First-principles data

Q: What does GGA-PBEsol give for N2TiZr (P-6m2, hexagonal)?
A: The cell volume is 42.28 Å³ and the number of atoms in the cell is 4.

Task: estimate the HSE06 result for delafossite ScCuO2 (R-3m).
Answer: cell volume (hexagonal axes, Z = 3) 154.5 Å³

Q: What does SevenNet-0+D3(BJ) (machine-learned potential) give for C8H18N2S4 (C2/m, monoclinic) (remark: doubtful: it relaxed to a cell whose proportions differ from the given one's by over 8%)?
A: The cell volume (Z = 2) is 636.4 Å³.

Task: estimate the GGA-PBEsol result for lead metasilicate (PbSiO3) (Pm-3m, cubic).
Answer: cell volume 50.92 Å³, number of atoms in the cell 5 and volume per atom 10.18 Å³

Task: estimate the r²SCAN result for Co2Fe3Pd (P4/mmm, tetragonal).
Answer: cell volume 73.36 Å³ and number of atoms in the cell 6

Q: What does r²SCAN give for AgSSeY (R-3m, rhombohedral)?
A: The cell volume (hexagonal axes) is 560.3 Å³ and the number of formula units Z is 6.

Task: estimate the r²SCAN result for Y4Au3Sb (I4/mmm).
Answer: cell volume (16 atoms) 385.6 Å³ and volume per atom 24.10 Å³

Task: estimate the rigid-ion Morse (force field) result for CaGe4MgO10 (P1, triclinic).
Answer: cell volume 180.1 Å³ and number of atoms in the cell 16

Q: What does r2SCAN+U give for aluminum oxide (Al2O3) (C2/m, monoclinic)?
A: The cell volume (20 atoms) is 176.4 Å³.

Task: estimate the r2SCAN+D3(BJ) result for Ga2O7Si2 (C2/m, monoclinic).
Answer: cell volume 226.7 Å³ and number of formula units Z 2

Q: What does GGA-PBEsol give for GeHfTa (I4/mmm, tetragonal)?
A: The cell volume (Z = 4) is 214.5 Å³ and the volume per atom is 17.88 Å³.

Q: What does r²SCAN give for CsCl-type CuSc?
A: The cell volume (Z = 1) is 34.02 Å³.

Q: What does r2SCANh give for Ra2LaTaO6 (P-3m1)?
A: The cell volume is 204.2 Å³, the number of atoms in the cell is 10 and the volume per atom is 20.42 Å³.

Task: estimate the r²SCAN result for UPdAs2 (P4/nmm).
Answer: cell volume (8 atoms) 155.0 Å³

Task: estimate the SevenNet-l3i5 (machine-learned potential) result for Au2GaInSe4 (I-42m, tetragonal).
Answer: cell volume 442.3 Å³ and number of atoms in the cell 16

Task: estimate the r²SCAN result for CaSn2 (P63mc, hexagonal).
Answer: cell volume 185.2 Å³ and number of formula units Z 2